At the r2SCAN+rVV10 level, hexagonal Hf3Al3C5(0001) deposited on zinc-blende BeTe(110) (remark: this method failed a lab check: work of separation) shows a work of separation per unit area of 1.25 J/m^2.
According to r2SCAN+rVV10, orthorhombic Mo2C(101) deposited on tetragonal MgF2(100) (remark: this method failed a lab check: work of separation) has a work of separation per unit area of 0.810 J/m^2.
According to r2SCAN+rVV10, Y(0001)/Li3PO4(010) (lithiophosphate type) (remark: this method failed its lab check) has an interface separation energy of 0.78 J/m^2, a work of adhesion (limited to the metal's work of cohesion) of 0.78 J/m^2 and a wetting angle θ of 111 deg.
According to r2SCAN+rVV10, tetragonal LaOF(101) deposited on orthorhombic MgTe2O5(010) has a work of separation per unit area of 0.82 J/m^2, a shortest interatomic distance across the interface of 1.96 Å and a dipole potential step across the interface of -0.27 eV.